Simulation summary

Q: What does DFT (r2SCAN) give for ScNi4Au (space group F-43m)?
A: The μ_0M_s is 0.19 T and the Fermi-level spin polarization is -61 %.

Q: What does DFT (r2SCAN) give for NiPt5 (space group C2/m)?
A: The μ_0M_s is 0.39 T and the Fermi-level spin polarization is -28 %.

Task: estimate the DFT (r2SCAN) result for FeAl (iron monoaluminide) (space group P4/mmm).
Answer: μ_0M_s 0.00 T, abs(P(E_F)) 0.00 % and lowest energy among non-FM spin configurations, referenced to FM -180 meV per magnetic atom

Task: estimate the DFT (r2SCAN) result for TiVRhAl (space group F-43m).
Answer: μ_0M_s 0.60 T

Q: What does r2SCAN+rVV10 give for PuSbCl6 (space group R-3)?
A: The μ_0M_s is 0.26 T.

Q: What does DFT (r2SCAN) give for MnNi7Sb2As2 (space group I4/mmm)?
A: The μ_0M_s is 0.27 T and the Fermi-level spin polarization is 10 %.

Q: What does DFT (r2SCAN) give for Li2Ce2As2O (space group I4/mmm)?
A: The μ_0M_s is 0.16 T and the Fermi-level spin polarization is 93 %.

Q: What does DFT (r2SCAN) give for CeEuCu4Si4 (space group P4/mmm)?
A: The μ_0M_s is 0.43 T.

Q: What does DFT (r2SCAN) give for MnRhPd14 (space group Amm2)?
A: The μ_0M_s is 0.53 T and the Fermi-level spin polarization is -65 %.

Task: estimate the DFT (r2SCAN) result for TaVO4 (space group Cmmm).
Answer: μ_0M_s 0.00 T and lowest energy among non-FM spin configurations, referenced to FM -9 meV per magnetic atom

Task: estimate the DFT (r2SCAN) result for Fe2Pd8Sn (space group C2/m).
Answer: μ_0M_s 0.58 T and Fermi-level spin polarization -47 %

Task: estimate the DFT (r2SCAN) result for Ti3Ir2Sn3 (space group P-62m).
Answer: μ_0M_s 0.030 T and Fermi-level spin polarization 9 %

Q: What does r2SCAN+rVV10 give for C16H14FeN6S4 (space group P-1)?
A: The μ_0M_s is 0.097 T.

Task: estimate the DFT (r2SCAN) result for LiPa5Se8 (space group I-4).
Answer: μ_0M_s 0.35 T and Fermi-level spin polarization 78 %

Q: What does r2SCAN+rVV10 give for RbNp2Cl7 (space group Cmmm)?
A: The μ_0M_s is 0.29 T.

Task: estimate the r2SCAN+rVV10 result for SrLaBi (space group I4/mmm).
Answer: μ_0M_s 0.070 T and Fermi-level spin polarization 26 %

Q: What does DFT (r2SCAN) give for Ni7Pt5 (space group C222)?
A: The μ_0M_s is 0.53 T and the Fermi-level spin polarization is -53 %.

Q: What does r2SCAN+rVV10 give for Cs4CeY3Se8 (space group R-3m)?
A: The μ_0M_s is 0.022 T.

Q: What does DFT (r2SCAN) give for VPtGa (space group Cmmm)?
A: The μ_0M_s is 0.021 T and the Fermi-level spin polarization is -48 %.

Q: What does r2SCAN+U give for MgCrF5 (space group P2_1/c)?
A: The μ_0M_s is 0.42 T.

Q: What does r2SCAN+rVV10 give for CsCl-type ThBi?
A: The μ_0M_s is 0.14 T and the Fermi-level spin polarization is -8 %.

Q: What does DFT (r2SCAN) give for Ti2Fe3Sn (space group P6_3/mmc)?
A: The μ_0M_s is 0.55 T and the Fermi-level spin polarization is 36 %.

Task: estimate the DFT (r2SCAN) result for Zr6PtGa (space group Pm-3).
Answer: μ_0M_s 0.035 T and Fermi-level spin polarization -3 %

Q: What does r2SCAN+rVV10 give for BaGa2PaBr8 (space group P2/m)?
A: The μ_0M_s is 0.026 T.